DFT results

trigonal ordered Mg0.5Zn0.5O (space group No. 156); ensemble Monte Carlo (on r2SCAN's valleys corrected by HSE06); maximum electron drift velocity: 2.68 10⁷ cm/s; applied field needed to bring electrons to 90% of their highest drift velocity: 340 kV/cm; longitudinal electron mobility (∥ E, Monte Carlo): 380 cm²/(V s); average electron energy at 300 kV/cm: 0.221 eV; transient electron drift velocity averaged over the initial 50 nm at 300 kV/cm: 2.04 10⁷ cm/s; v_drift (electrons, F = 300 kV/cm): 2.20 10⁷ cm/s